Formula  Space group  Functional  Result
tetragonal Ca$_{2}$Ag$_{2}$Zn  P4/mbm  r2SCAN meta-GGA  resistivity times mean free path along worst axis 14.1 ×10⁻¹⁶ Ω m²
tetragonal Mn2NiGa  I-4m2  r2SCAN meta-GGA  resistivity times mean free path along worst axis 16.9 ×10⁻¹⁶ Ω m²; spin polarisation of current 26 %
orthorhombic TiNiB  Cmcm  r2SCAN meta-GGA  resistivity times mean free path along worst axis 48.1 ×10⁻¹⁶ Ω m²
Cu2F3  Imm2  r2SCAN+U  resistivity times mean free path along worst axis 319 ×10⁻¹⁶ Ω m²; spin polarisation of current -100 %
rhombohedral CaScAu$_{4}$Zn$_{2}$  R-3m  r2SCAN meta-GGA  resistivity times mean free path along worst axis 22.6 ×10⁻¹⁶ Ω m²
tetragonal LaPtAlN  P4/nmm  r2SCAN meta-GGA  resistivity times mean free path along worst axis 17.5 ×10⁻¹⁶ Ω m²
orthorhombic CaMnN$_{3}$  Cmcm  r2SCAN meta-GGA  resistivity times mean free path along worst axis 147 ×10⁻¹⁶ Ω m²
Ta5NbTe12  C2/m  r2SCAN+rVV10  resistivity times mean free path along worst axis 94.6 ×10⁻¹⁶ Ω m²; spin polarisation of current -13 %
monoclinic Sc$_{3}$MgHf  P2$_{1}$/m  r2SCAN meta-GGA  resistivity times mean free path along worst axis 99.4 ×10⁻¹⁶ Ω m²
Hf2IrCu  P4/mmm  r2SCAN meta-GGA  resistivity times mean free path along worst axis 13.6 ×10⁻¹⁶ Ω m²
tetragonal La$_{2}$AgBi$_{4}$  P-4m2  r2SCAN+rVV10  resistivity times mean free path along worst axis 58.4 ×10⁻¹⁶ Ω m²
Sc2MgPd  P4/mmm  r2SCAN meta-GGA  resistivity times mean free path along worst axis 16.2 ×10⁻¹⁶ Ω m²
orthorhombic Hf$_{5}$TaRu$_{6}$  Immm  r2SCAN meta-GGA  resistivity times mean free path along worst axis 18.9 ×10⁻¹⁶ Ω m²
BaPdZnGa2  I-4m2  r2SCAN meta-GGA  resistivity times mean free path along worst axis 24.3 ×10⁻¹⁶ Ω m²
tetragonal ScCo$_{4}$P$_{2}$  P4$_{2}$/mnm  r2SCAN meta-GGA  resistivity times mean free path along worst axis 32.3 ×10⁻¹⁶ Ω m²
monoclinic Sr$_{3}$PtSn$_{3}$  C2/m  r2SCAN meta-GGA  resistivity times mean free path along worst axis 71.8 ×10⁻¹⁶ Ω m²